tetragonal Ag4AuPt (space group P4/mmm) was studied in r2SCAN, where its calculated bandgap equals 0.00 eV.

orthorhombic Cs2MnSe4Zr (space group Fddd) was studied in r2SCAN+rVV10, where its distance between the nearest zirconium and selenium atoms equals 2.53 Å, its distance between the nearest manganese and selenium atoms equals 2.54 Å and its distance between the nearest cesium and selenium atoms equals 3.80 Å.

orthorhombic EuK4P2S8 (space group Ibam) was studied in r2SCAN+rVV10, where its vibrational Helmholtz energy A_vib at 50 K equals 38 meV per atom, its vibrational Helmholtz energy A_vib at 100 K equals 33 meV per atom, its vibrational Helmholtz energy A_vib at 200 K equals 13 meV per atom, its vibrational Helmholtz energy A_vib at 298 K equals -17 meV per atom, its vibrational Helmholtz energy A_vib at 600 K equals -151 meV per atom and its vibrational Helmholtz energy A_vib at 1000 K equals -386 meV per atom.

Within r2SCAN+rVV10, tetragonal CsMnP (space group P4/nmm) (calculated at 600 K) is found to have a phonon frequency at 50% of cumulative κ_lat (grain size 100 nm) of 48 cm⁻¹ and a phonon frequency at 90% of cumulative κ_lat (grain size 100 nm) of 159 cm⁻¹.